crystal, symmetry, theory, result
EuTeO3I, "P21/c, No. 14", r2SCAN+rVV10, magnitude of the Eu spin magnetic moment with spin-orbit coupling 6.06 μB; total spin moment M_spin with spin–orbit coupling (SOC) 6.02 μB per formula unit
CrNa2Cl4, "P21/c, No. 14", r2SCAN+U, effective mass of electrons at an angle of 20° to [101] 2.7 m_0; electron effective mass along the b axis 2.8 m_0; effective mass of electrons at an angle of 11° to [10−1] 48 m_0
Na5NbS4Cl2, Amm2, r2SCAN+rVV10, electric field gradient Vzz at Nb -2.97 ×10²¹ V/m²; Nb-site field-gradient asymmetry parameter 0.02; Nb NQCC (absolute value) 23.0 MHz; highest ν_NQR(Nb) 3.83 MHz; electric field gradient Vzz at Cl 1.68 ×10²¹ V/m²; Cl-site field-gradient asymmetry parameter 0.57
GaSiCN, "P3m1, No. 156", r2SCAN, ρ_calc 4.777 g cm⁻³; mean nearest-neighbor separation 1.853 Å; lattice constant a 3.116 Å; unit-cell edge length c 5.118 Å; mean distance d_avg of the 4 nearest atoms from the Ga site 1.965 Å
MgPbS2, "R-3m, No. 166", PBEsol0, theoretical band gap 1.9 eV
RhFeHfSc, "P4mm, No. 99", r2SCAN, magnitude of the Fe spin magnetic moment with spin-orbit coupling 0.83 μB
Ba3Co3TeO14P2, "P321, No. 150", HSE06, highest Co on-site moment magnitude within atom-centered spheres 2.51 μB
FeTaSi, "Pnma, No. 62", r2SCAN + spin-orbit coupling, μ_orb of Fe (spins ∥ b) 0.117 μB; orbital moment of Fe for c-axis magnetisation 0.100 μB